DFT results

Crystal & Space group & Theory & Refractive index for 589 nm light polarised parallel to the a-axis & RI at 589 nm (along b) & Refractive index for 589 nm light polarised parallel to the c-axis \\
\hline
AcIBr2 & Cmcm, no. 63 & r2SCAN+rVV10 shifted to the HSE06 gap & 2.19 & 2.18 & 2.13 \\